Calculated properties

r2SCAN meta-GGA predicts that Ta2NbAu2 in #139 has a Re εr at 633 nm wavelength of 9.2 and a dielectric loss factor ε″ at 633 nm wavelength of 22.
r2SCAN meta-GGA predicts that LaPdCu2Ga2 in #65 has a Re εr at 633 nm wavelength of -5.5 and a dielectric loss factor ε″ at 633 nm wavelength of 14.
r2SCAN meta-GGA gives Ca2Pd4Ga3Si in #115 a Re εr at 633 nm wavelength of -15 and a dielectric loss factor ε″ at 633 nm wavelength of 14.
r2SCAN meta-GGA predicts that Dy2Ni2In in #65 has a Re εr at 633 nm wavelength of -6.1 and a dielectric loss factor ε″ at 633 nm wavelength of 16.
r2SCAN meta-GGA gives ZrTiPd4 in Cmcm a Re εr at 633 nm wavelength of 6.8 and a dielectric loss factor ε″ at 633 nm wavelength of 20.
r2SCAN meta-GGA gives Zn2InGa2 in I4/mmm a Re εr at 633 nm wavelength of -45 and a dielectric loss factor ε″ at 633 nm wavelength of 35.
r2SCAN meta-GGA predicts that MgIr2Cu in #12 has a Re εr at 633 nm wavelength of -6.1 and a dielectric loss factor ε″ at 633 nm wavelength of 27.
r2SCAN+rVV10 gives LaBi2Sb2 in #63 a Re εr at 633 nm wavelength of -4.3 and a dielectric loss factor ε″ at 633 nm wavelength of 25.
r2SCAN meta-GGA gives RuRh2Ga4 in #139 a Re εr at 633 nm wavelength of 1.1 and a dielectric loss factor ε″ at 633 nm wavelength of 18.
r2SCAN meta-GGA gives Ca2PdGa5 in Cmcm a Re εr at 633 nm wavelength of -4.4 and a dielectric loss factor ε″ at 633 nm wavelength of 25.
r2SCAN meta-GGA gives Ca2Au3Zn4In in #115 a Re εr at 633 nm wavelength of -18 and a dielectric loss factor ε″ at 633 nm wavelength of 14.
r2SCAN meta-GGA gives Y2IrGa3 in #8 a Re εr at 633 nm wavelength of -0.17 and a dielectric loss factor ε″ at 633 nm wavelength of 18.